Simulation summary

We ran r²SCAN with HSE06 band edges on a Zn antisite on the Be site in tetragonal BeZnSi2As4 [I-4] (in the growth environment that most promotes this defect) and found that its defect formation energy at the valence band maximum (q = 0) is 0.03 eV. We ran r²SCAN+rVV10 with HSE06 band edges on a Pr substitutional on Bi in monoclinic BiSbTe3 [P2/m] (in the growth environment that most promotes this defect) and found that its defect formation energy at the valence band maximum (q = 0) is 0.60 eV.